r2SCAN meta-GGA predicts that K3H2 (P-3m1, trigonal) has a net magnetic moment μ of 0.00 μ_B/atom.
r²SCAN+rVV10 predicts that Sr2Hf3Zn7 (R-3m, rhombohedral) (remark: the magnetic order is undecided) has a net magnetic moment μ of 0.03 μ_B/atom.
r²SCAN+rVV10 predicts that CoMnTe (Cmcm, orthorhombic) has a net magnetic moment μ of 0.00 μ_B/atom.
DFT (PBEsol) predicts that Ag2CoGeSe4 (Pmn21, orthorhombic) (remark: not the ground state) has a net magnetic moment μ of 0.34 μ_B/atom.